Calculated properties

compound	symmetry	method	remark	result
cubic C2 Ce1 Gd1 Ru6	Fm-3m	DFT-r2SCAN	-	volume of the conventional unit cell 572.4 Å³; number of formula units Z 4
orthorhombic Rh5 Sc1	Cmmm	DFT-HSE06	-	volume of the conventional unit cell (Z = 2) 171.7 Å³; volume per atom 14.31 Å³
trigonal Bi4 Br6 S3	P31m	r2SCAN+D4	-	volume of the conventional unit cell 432.9 Å³; number of formula units Z 1; volume per atom 33.30 Å³
orthorhombic Re2 Sc1 Ta1 V2	Imm2	MACE-MPA-0 (machine-learned potential)	-	volume of the conventional unit cell 195.1 Å³; number of formula units Z 2
monoclinic Au2 Ni3 Sn2	Cm	PET-OMat-S (machine-learned potential)	-	volume of the conventional unit cell (Z = 2) 236.4 Å³
tetragonal Ge1 Hf4 Ni1	I422	MACE-MPA-0 (machine-learned potential)	-	volume of the conventional unit cell 226.2 Å³; number of atoms in the cell 12
TaRh4Al5	P4/mmm	DFT-PBEsol	-	volume of the conventional unit cell (10 atoms) 137.7 Å³
PdHgS2	P3m1	DFT-r2SCAN	doubtful: it relaxed to a cell whose proportions differ from the given one's by over 8%	volume of the conventional unit cell 89.65 Å³; number of atoms in the cell 4
cubic Ca1 La1 O6 Ta2	Fm-3m	revPBE	-	volume of the conventional unit cell (Z = 4) 539.4 Å³
rhombohedral Cd1 Mg2 S2 Se1	R3m	PET-OMAD-S (machine-learned potential)	-	volume of the conventional unit cell (hexagonal axes) 438.9 Å³; number of atoms in the cell 18
rhombohedral Cs1 O2 Sc1	R3m	DFT-r2SCAN	-	volume of the conventional unit cell (hexagonal axes, Z = 3) 194.5 Å³
rhombohedral Ca1 La2 Ni3 Pt6	R-3m	DFT-r2SCAN	-	volume of the conventional unit cell (hexagonal axes, 36 atoms) 641.5 Å³
rhombohedral Pb5 Sn1 Te7 Zn1	R3m	DFT-r2SCAN	-	volume of the conventional unit cell (hexagonal axes, Z = 3) 1410 Å³; volume per atom 33.57 Å³
Sn3SiO8	Cmmm	DFT-r2SCAN	-	volume of the conventional unit cell 261.8 Å³; number of atoms in the cell 24
SrZrAs2	R-3m	DFT-r2SCAN	-	volume of the conventional unit cell (hexagonal axes) 300.0 Å³; number of atoms in the cell 12
hexagonal Ga2 Mg1	P-62m	DFT-PBEsol	-	volume of the conventional unit cell 164.9 Å³; number of atoms in the cell 9
trigonal Cd4 S2 Se1 Te1	P3m1	Stillinger-Weber (force field)	-	volume of the conventional unit cell 220.9 Å³; number of formula units Z 1
orthorhombic Pt1 Rh1 Ti1 V1	Pmmm	HISS	-	volume of the conventional unit cell 56.74 Å³; number of atoms in the cell 4
rhombohedral Ge4 Ni2 Ru1	R-3m	DFT-PBEsol	-	volume of the conventional unit cell (hexagonal axes, Z = 3) 310.8 Å³; volume per atom 14.80 Å³
cubic ordered Ba0.5Sr0.5TiO3	Fm-3m	rigid-ion Morse (force field)	-	volume of the conventional unit cell (40 atoms) 498.5 Å³
monoclinic Ga2 S3	C2/m	DFT (LDA)	-	volume of the conventional unit cell 430.7 Å³; number of formula units Z 4
hexagonal Ba1 Cr1 O6 Ru1 Sr1	P6_3mc	DFT-r2SCAN	-	volume of the conventional unit cell (20 atoms) 254.2 Å³
orthorhombic F7 Gd2 Rb1	Cmcm	DFT-PBE	-	volume of the conventional unit cell 645.2 Å³; number of atoms in the cell 40; volume per atom 16.13 Å³
orthorhombic F6 La1 Lu1	Pmn2_1	DFT-r2SCAN	-	volume of the conventional unit cell 211.5 Å³; number of formula units Z 2